Computed values

At the r2SCAN level, Cm₂O₂(SO₄) (C2/c) shows an electron effective mass at 19° from the normal to the bc plane of 5.9 m_0, an electron effective mass along [010] of 9.7 m_0 and an effective electron mass at 19° to the c direction of 10 m_0.

According to r2SCAN+U, Mn₃CrP₆O₂₄ (R3) has a m_e* in the ab plane of 5.3 m_0 and an effective mass of electrons along the crystallographic c axis of 4.8 m_0.

According to r2SCAN, Ca3GaAs3 (Pnma) has an electron effective mass along [010] of 0.14 m_0, an electron m* (∥ a) of 0.58 m_0 and an effective mass of electrons along the crystallographic c axis of 2.6 m_0.

According to r2SCAN, Ca₂LiSiN₃ (P2₁/c) has a conduction-band effective mass at 12° from [101̄] of 1.2 m_0, an electron effective mass along [010] of 1.7 m_0 and a conduction-band effective mass at 13° from [101] of 5.9 m_0.

At the r2SCAN+rVV10 level, NpLiCl₆ (R3̄) shows a m_e* in the ab plane of 10 m_0 and an effective mass of electrons along the crystallographic c axis of 24 m_0.

According to r2SCAN, HgAc₂O₄ (C2/m) has a conduction-band effective mass at 5° from [101̄] of 0.65 m_0, an electron effective mass along [010] of 0.96 m_0 and an electron effective mass m_e* at 20° from the (001) normal of 1.7 m_0.

At the r2SCAN level, Cs2Sb2OF10 (P2/c) shows an electron effective mass at 25° from the normal to the bc plane of 0.80 m_0, an electron effective mass along [010] of 0.95 m_0 and a m_e* along [101̄] of 1.0 m_0.

At the r2SCAN+U level, PuNiSrO₆ (C2/c) shows an electron effective mass along [010] of 11 m_0 and an electron effective mass m_e* at 2° from the (001) normal of 34 m_0.

At the r2SCAN+rVV10 level, CeBr₂F (R3m) shows a m_e* in the ab plane of 33 m_0.

According to r2SCAN+rVV10, Be₂LiKCl₆ (R3̄) has a m_e* in the ab plane of 0.50 m_0 and an effective mass of electrons along the crystallographic c axis of 0.45 m_0.

According to r2SCAN+U, Ag2ZnMnO4 (P2/m) has an electron effective mass along [010] of 0.67 m_0, an electron effective mass m_e* at 6° from the (001) normal of 2.8 m_0 and an electron effective mass m_e* at 6° from a of 5.2 m_0.

At the r2SCAN+rVV10 level, Ba2AlSbTe5 (Cmc21) shows an electron m* (∥ a) of 0.16 m_0, an effective mass of electrons along the crystallographic c axis of 1.1 m_0 and an electron effective mass along [010] of 2.2 m_0.

According to r2SCAN, potassium pyrosulphate (C2/c) has a conduction-band effective mass at 2° from [101] of 0.48 m_0, an electron effective mass along [010] of 0.65 m_0 and a conduction-band effective mass at 27° from [101̄] of 0.68 m_0.

According to r2SCAN+rVV10, Cs2LiCuCl4 (Fddd) has an electron effective mass along [010] of 0.40 m_0, an electron m* (∥ a) of 0.42 m_0 and an effective mass of electrons along the crystallographic c axis of 0.43 m_0.

At the r2SCAN level, KH2PO4 (P21) shows an electron effective mass m_e* at 10° from a of 0.54 m_0 and an electron effective mass perpendicular to that direction of 0.52 m_0.

At the r2SCAN+U level, AmMn₂LaO₆ (Pmc2₁) shows an electron m* (∥ a) of 0.44 m_0, an electron effective mass along [010] of 2.6 m_0 and an effective mass of electrons along the crystallographic c axis of 3.1 m_0.